Calculated properties

With r2SCAN+rVV10, we obtain for half-Heusler AsLiMn a magnetic moment of 0.00 μB per formula unit.
Calculations on CaMgSi (calcium magnesium silicide) (space group P4/nmm) with rev-vdW-DF2 yield a total magnetization per formula unit of 0.00 μB.
With r²SCAN, we obtain for FeTlO3 (space group R-3) a total magnetic moment of 0.00 μB per formula unit.
Calculations on Ga3AlSe4 (space group P63mc) with r2SCAN+rVV10 yield a total magnetization per formula unit of 0.00 μB.
With GGA-PBEsol, we obtain for CoMn3B2 (space group Fmm2) (remark: another spin order may be lower) a total spin moment of 2.77 μB per formula unit.
With r²SCAN, we obtain for CaAgCoF6 (space group P-31c) (remark: another spin order may be lower) a net magnetic moment of 4.00 μB/formula unit.
Calculations on Ag2GeTe4Zn (space group I-4) with r2SCAN+rVV10 yield a total magnetic moment per formula unit of 0.00 μB.
With r2SCAN+rVV10, we obtain for AlO3Sb (space group R-3) a total spin moment per formula unit of 0.00 μB.
With revPBE, we obtain for FeCoF4 (space group Cmmm) (remark: another spin order may be lower) a net magnetic moment of 1.37 μB per formula unit.
With LDA+U, we obtain for KCrO2 (space group C2/m) a total magnetization per formula unit of 0.00 μB.
With HSE06, we obtain for GaAl3N4 (gallium aluminum nitride) (space group Pm) a magnetic moment of 0.00 μB/formula unit.
With HSE06, we obtain for SrB7C2N4H3 (space group P1) a net magnetic moment of 0.00 μB per formula unit.
Calculations on Bi7Pt10O24 (bismuth platinum oxide) (space group P1) with r²SCAN yield a total spin moment per formula unit of 0.00 μB.
Calculations on V3AuC (vanadium gold carbide) (space group Cmcm) with r²SCAN yield a total magnetic moment per formula unit of 0.00 μB.
Calculations on FeCo3Ni2 (space group P2/m) with LDA (remark: another spin order may be lower) yield a net magnetic moment of 8.40 μB/formula unit.
With r2SCAN+U, we obtain for TlNb3VCl11 (thallium niobium vanadium chloride) (space group Pnma) a magnetic moment of 0.00 μB/formula unit.